Simulation summary

Mg2Pd5Zn5 in C2/m
functional: r2SCAN
C$_{abs}$/V of a small sphere in water (400–700 nm): 28 μm²/μm³
C$_{abs}$/V of a small sphere in water (700–1350 nm): 3.2 μm²/μm³

ordered SrGa$_{0.25}$Al$_{0.75}$ in Pmm2
functional: r2SCAN
elastic stiffness constant C$_{11}$: 81.3 GPa
elastic stiffness constant C$_{12}$: 13.4 GPa
elastic stiffness constant C$_{13}$: 18.0 GPa
elastic stiffness constant C$_{22}$: 47.9 GPa
elastic stiffness constant C$_{23}$: 25.5 GPa
elastic stiffness constant C$_{33}$: 39.3 GPa

monoclinic zirconium dioxide in P2$_{1}$/c, lanthanum at the zirconium position paired with silicon at the zirconium position
functional: r2SCAN
binding energy E$_{b}$ (isolated defects minus complex) for La$_\text{Zr}^{-}$ + Si$_\text{Zr}^{+}$ -> (La$_\text{Zr}$-Si$_\text{Zr}$)$^{0}$: 1.21 eV
binding energy E$_{b}$ (isolated defects minus complex) for La$_\text{Zr}^{-}$ + Si$_\text{Zr}^{0}$ -> (La$_\text{Zr}$-Si$_\text{Zr}$)$^{-}$: 0.77 eV

La2 Zn1 in Pnma
functional: r2SCAN
bulk resistivity times mean free path along the axis where the product is largest: 44.6 ×10⁻¹⁶ Ω m²

C1 Cl2 Eu2 N2 in C2/m, calculated at 300 K
functional: r2SCAN
lattice thermal conductivity κ$_{L}$ in the a direction: 4.3 W m-1 K-1
κ$_{L}$ along b: 3.9 W m-1 K-1
κ$_{L}$,c: 2.9 W m-1 K-1

Ta3 V8 Zr1 in P3m1
functional: r2SCAN
elastic stiffness constant C$_{11}$: 239 GPa
elastic stiffness constant C$_{12}$: 176 GPa
elastic stiffness constant C$_{13}$: 159 GPa
elastic stiffness constant C$_{33}$: 255 GPa
elastic stiffness constant C$_{44}$: 29.2 GPa
elastic stiffness constant C$_{14}$: 0.9 GPa

N4 Y3 Zr2 in C2/m
functional: r2SCAN
calculated electronic band gap: 0.0 eV

Al1 Cu1 Ni1 Rh1 in F$\bar{4}$3m
functional: r2SCAN
unscreened free-electron (Drude) plasma energy: 4.96 eV
lowest-energy plasmon: 16.57 eV
quasi-static Q$_{LSPR}$ (−ε$_{1}$/ε$_{2}$) at 633 nm: 0.20
solar absorptance α$_{s}$ (opaque): 40 %
fraction of daylight transmitted by a 10-nm-thick film: 25 %
mean imaginary part of the interband dielectric function from 800 to 2500 nm: 30

Al3 Ga1 Zn3 in P6$_{3}$/m
functional: r2SCAN
free-carrier plasma frequency: 9.95 eV
RMS Fermi velocity: 13.1 ×10⁵ m/s
product of resistivity and mean free path: 6.88 ×10⁻¹⁶ Ω m²
min. plasma freq.: 9.48 eV
highest plasma frequency ω$_{p}$ in any direction: 10.81 eV
resistivity–mean free path product along the best axis: 5.94 ×10⁻¹⁶ Ω m²

calcium selenite in P2$_{1}$
functional: r2SCAN
nearest-neighbour bond length d(Se–O): 1.68 Å
nearest-neighbour bond length d(Ca–O): 2.24 Å

amorphous Ga$_{0.47}$Zn$_{0.27}$Al$_{0.14}$In$_{0.12}$O$_{1.36}$
functional: r²SCAN+rVV10
remark: a learned potential made the glass
density (d): 5.141 g/cm^3
Young's modulus: 108.317 GPa
cation coordination number (mean): 4.575
bond length (mean): 1.938 Å
formation energy E$_{f}$: -2.053 eV atom⁻¹

Pd2ZnSi in Cmcm
functional: r2SCAN
unscreened free-electron (Drude) plasma energy: 4.84 eV
smallest principal Drude plasma energy ħω_p: 4.31 eV
lowest-energy plasmon: 15.54 eV
quasi-static Q$_{LSPR}$ (−ε$_{1}$/ε$_{2}$) at 633 nm: 0.09
solar absorptance α$_{s}$ (opaque): 39 %
fraction of daylight transmitted by a 10-nm-thick film: 24 %

Mo1 Se4 Te4 W3 in P3m1
functional: r²SCAN+rVV10 and r²SCAN
remark: signs depend on the cell's orientation
piezoelectric constant d15: 0.0 pC/N
piezoelectric constant d22: 0.4 pC/N
piezoelectric constant d31: 0.0 pC/N
piezoelectric constant d33: 0.1 pC/N

Al1 Ge1 Pt5 in P4/mmm
functional: r2SCAN
lightness in the CIE L*a*b* color space: 83
CIELAB a* (+ red, − green): 2
chroma (C*$_{ab}$): 4

jeppeite (potassium hexatitanate), calculated at 600 K
functional: r2SCAN
phonon thermal conductivity in the a direction inside one 100 nm grain: 1.6 W m-1 K-1
b-axis κ$_{ph}$ within one 100 nm crystallite: 3.0 W m-1 K-1
c-axis lattice thermal conductivity of a single 100 nm grain: 2.4 W m-1 K-1

P1 Se3 Y4 in Cmmm
functional: r2SCAN
density of electronic states at ε$_{F}$: 0.37 per eV per atom

CaInSnBi in Pmmm
functional: r²SCAN+rVV10
lightness in the CIE L*a*b* color space: 89
CIELAB a* (+ red, − green): -1
yellowness (b*): 3
chroma (C*$_{ab}$): 3

C$_{14}$H$_{10}$CdN$_{2}$O$_{5}$ in P2/c
functional: r²SCAN+rVV10
formation energy per atom: -0.3 eV atom⁻¹

NdGdS3 in Cmcm
functional: r2SCAN
hole effective mass along [001]: 0.35 m_0
a-axis hole effective mass: 1.4 m_0
hole effective mass along the b axis: 1.5 m_0

VTiCN in R3m, at 7.5 GPa
functional: r2SCAN
electronic density of states near the Fermi level (within about 0.2 eV): 0.397 states/eV per atom
average v$_{F}$: 4.500 10⁵ m/s

W2O3(PO4)2 in Pnma
functional: r2SCAN
modulus of rigidity: 41 GPa
Young's modulus: 95 GPa

Ag1 Bi1 S1 Te1 in R3m
functional: PET-OMAD-S (machine-learned potential)
lowest Γ-point phonon frequency excluding acoustic modes (imaginary reported as negative): 80.75 1/cm

As1 Cr2 N1 in Pmmn
functional: r2SCAN
N 2p PDOS per atom integrated over occupied states: 4.2
occupied N 2p band center relative to the Fermi level: -5.19 eV

YGe on Ge(110)
functional: r2SCAN
interfacial energy: 0.74 J/m^2